crystal & symmetry & system & method & result \\
\hline
CuNi5Sb2 & I4/mmm & - & MACE-MPA-0 (machine-learned potential) & E$_{f}$ -0.10 eV per atom \\
Li2ZrF6 & P-31m & - & HISS & calculated energy band gap 10.32 eV \\
Ca$_{2}$Mg$_{3}$Si$_{4}$ & C2/m, No. 12 & - & DFT-r2SCAN & E$_{f}$ -0.35 eV per atom \\
BaSr$_{2}$Sb$_{2}$ & P$\bar{3}$m1, No. 164 & at 300 K & r²SCAN+rVV10 & median free path of the heat carriers 22 nm; median v$_{g}$ (heat carriers) 2.0 km s⁻¹; median phonon scattering time for heat-carrying modes 10 ps \\